r2SCAN+rVV10 run on AgCu6Ge (P-6m2, no. 187) finished: formation enthalpy = 0.04 eV per atom